Computed values

Zr(TeO3)2 [P21] by r2SCAN => total spin moment 0.00 μB/formula unit
Hf3Te2 [I4/mmm] by r2SCAN+rVV10 => magnetic moment per formula unit 0.00 μB
SrV2O5 [Pmmn] by r2SCAN+U => total magnetization per formula unit 0.00 μ_B
V3MnGa2C2 [P-6m2, no. 187] by r2SCAN (remark: another spin order may be lower) => magnetic moment per formula unit 2.79 μB
KAc2OsSe6 [Fm-3m] by r2SCAN (remark: another spin order may be lower) => net moment 2.97 μB/formula unit
Ru2Co5Ge2Si2 [P3m1, no. 156] by PBEsol (remark: another spin order may be lower) => net moment 2.25 μB/formula unit
MnTe2 [P-3m1] by LDA (VWN) => total magnetic moment 2.99 μB per formula unit
K2PtI6 [R-3, no. 148] by r2SCAN+rVV10 => magnetic moment 0.00 μB per formula unit
Li2CaZrO4 [I-4m2, no. 119] by HSE06 => total spin moment 0.00 μB per formula unit
FeRu3Zn2Ge2 [I4mm, no. 107] by PBEsol (remark: another spin order may be lower) => magnetic moment per formula unit 2.41 μB
CsCl-type LuPd [Pm-3m, no. 221] by PBE+D3 => magnetic moment 0.00 μB/formula unit
VCu3 [P6_3/mmc, no. 194] by OFR2 (remark: not the ground state) => net moment 2.13 μB/formula unit
YAuSiH [P-3m1] by r2SCAN => magnetic moment 0.00 μB/formula unit
Hf2Pd4Pt9 [P63/mcm] by r2SCAN => total magnetization per formula unit 0.00 μ_B
CsCoTe2O8 [C2/m] by PBE+U => magnetic moment 0.00 μB per formula unit
BaRu2Sb2 [P4/nmm] by PBE => magnetic moment 0.00 μB per formula unit
RhBeB [F-43m, no. 216] by r2SCAN => magnetic moment per formula unit 0.00 μB
Tc9Ni [Amm2, no. 38] by r2SCAN => net magnetic moment 0.00 μB/formula unit
FeCoPtRh [Pmmm, no. 47] by WC (remark: another spin order may be lower) => total magnetic moment 5.17 μB per formula unit
MnPtNi2 [P4/mmm, no. 123] by HSE06 => magnetic moment 6.22 μB per formula unit
CaAg2RhF8 [P2/m, no. 10] by r2SCAN => magnetic moment 1.00 μB/formula unit
Zr4Ta2Pd16Ga7 [P4/mmm, no. 123] by r2SCAN => total magnetic moment 0.00 μB per formula unit
Tl2V3O7 [P31c, no. 159] by r2SCAN+U (remark: the magnetic order is undecided) => total magnetic moment 3.0 μB/formula unit
Fe7Ga5BSi2 [Pmma, no. 51] by PBE => total magnetic moment 0.00 μB/formula unit
Ba9Y2Si6O24 [R-3] by r2SCAN+rVV10 => total magnetic moment 0.00 μB/formula unit
T′-phase Nd2CuO4 by rVV10 (remark: 4f moments left out) => magnetic moment per formula unit 0.10 μB
Cs3Au3Sb2 [R-3m, no. 166] by r2SCAN+rVV10 => total spin moment 0.00 μB per formula unit
Ba(OH)2 [Cm] by r2SCAN+rVV10 => total magnetic moment 0.00 μB/formula unit
TiMnPd6 [P4/mmm, no. 123] by PBEsol (remark: other calculations of this phase find no net moment) => net moment per formula unit 4.20 μB
CrMnB8 [P2/m, no. 10] by LDA => total spin moment 0.47 μB per formula unit
RbPH2 [P2_1/m, no. 11] by HSE06 => net moment per formula unit 0.00 μB
Ni8Cu3Ga4Ge2Si2 [Amm2, no. 38] by r2SCAN => magnetic moment per formula unit 0.00 μB